Calculated properties

Compound & Space group & Functional & Result \\
\hline
Sr$_4$PbTeSe$_4$ & I4/m, no. 87 & MACE-MPA-0 (machine-learned potential) & unit cell volume (Z = 2) 646.1 Å³; volume per atom 32.30 Å³ \\
Li2CuSb & P63/mmc & DFT-r2SCAN & volume of the unit cell (8 atoms) 144.4 Å³ \\
WCo & P4/mmm & DFT (LDA) & volume of the unit cell 24.83 Å³; number of formula units Z 1 \\
KSnBi & R3m, no. 160 & DFT-r2SCAN & cell volume (hexagonal axes) 350.4 Å³; number of formula units Z 3 \\
Sn3Ge3Se3STe2 & Cm & DFT-r2SCAN & cell volume V (24 atoms) 654.8 Å³; volume per atom 27.28 Å³ \\
MgBeH$_4$ & I4$_1$/amd, no. 141 & DFT-r2SCAN & unit cell volume 196.8 Å³; number of atoms in the cell 24 \\
IrGe & P6$_3$/mmc, no. 194 & DFT-HSE06 & volume of the conventional unit cell 64.06 Å³; number of formula units Z 2 \\
B2AsBi & R3m & revPBE0 & volume of the conventional unit cell (hexagonal axes, Z = 6) 408.1 Å³ \\
HfTaC$_2$ & P4/mmm, no. 123 & DFT (LDA) & cell volume (4 atoms) 45.26 Å³ \\
RhAu3Sb2 & P1 & r²SCAN+rVV10 & unit-cell volume 1185 Å³; number of formula units Z 10 \\
Ti4Se5Te3 & Pm & PBE+D3(BJ) & conventional cell volume 276.9 Å³; number of atoms in the cell 12 \\
In$_3$Al$_2$P$_3$As$_2$ & R3m, no. 160 & PET-OMat-S+D3(BJ) (machine-learned potential) & cell volume V (hexagonal axes) 732.0 Å³; number of formula units Z 3; volume per atom 24.40 Å³ \\
TiNb$_2$Fe$_2$Ru$_2$Ga & P$\bar{4}$m2, no. 115 & DFT-PBEsol & unit cell volume (8 atoms) 110.6 Å³; volume per atom 13.82 Å³ \\
LiCaUBr$_6$ & P$\bar{3}$1c, no. 163 & r²SCAN+U & conventional cell volume (Z = 2) 569.5 Å³ \\
Pb2SSe & R-3m & PET-OMAD-S (machine-learned potential) & conventional cell volume (hexagonal axes) 649.2 Å³; number of formula units Z 6 \\
Zn3Al & I4/mmm & PET-OMAD-S (machine-learned potential) & cell volume (Z = 2) 117.0 Å³ \\
Ni4RhPt7 & P-1 & DFT-r2SCAN & unit-cell volume (12 atoms) 166.4 Å³; volume per atom 13.87 Å³ \\
Hf4Si2CN & P-3m1 & DFT (LDA) & volume of the conventional unit cell 115.8 Å³; number of atoms in the cell 8 \\
YAg & Cmcm, no. 63 & PET-OMAD-S (machine-learned potential) & cell volume V 189.5 Å³; number of formula units Z 4 \\
Co3Ge2 & R-3m & DFT-r2SCAN & unit cell volume (hexagonal axes) 389.4 Å³; number of formula units Z 6; volume per atom 12.98 Å³ \\
LuInV$_2$O$_8$ & I$\bar{4}$m2, no. 119 & HISS & unit cell volume 294.9 Å³; number of atoms in the cell 24 \\
VWO$_5$ & Amm2, no. 38 & DFT-PBEsol & volume of the unit cell 173.1 Å³; number of atoms in the cell 14 \\
Ni$_6$Cu$_5$Al & Immm, no. 71 & SevenNet-0 (machine-learned potential) & unit cell volume 272.5 Å³; number of formula units Z 2 \\
K$_5$RbAu$_4$BrCl & Imm2, no. 44 & DFT-PBEsol & unit cell volume 708.2 Å³; number of formula units Z 2 \\